{"compound": "Pd6As2Se11", "space_group": "#1", "method": "r2SCAN", "volume of the conventional unit cell [Å³]": 477.1, "number of atoms in the cell": 19}
{"compound": "21R-SiC", "method": "PET-OMat-S (machine-learned potential)", "volume of the conventional unit cell (hexagonal axes) [Å³]": 440.4, "number of atoms in the cell": 42}